| formula | symmetry | system | theory | remark | result |
|---|---|---|---|---|---|
| BaTe3 | P-421m, no. 113 | I replacing Te (ITe), Wyck. 4e, frac. coords 0.2 0.7 0.5, defect's lowest-energy growth limit | r2SCAN+rVV10 with HSE06 band edges | further charges may be stable | charge-state +1 formation energy (EF at the VB maximum) -0.01 eV; charge-state 0 formation energy (EF at the VB maximum) 1.04 eV |
| Ag2GaBO4 | P21/c, no. 14 | - | r²SCAN | - | magnetic moment 0.00 Bohr magnetons per atom |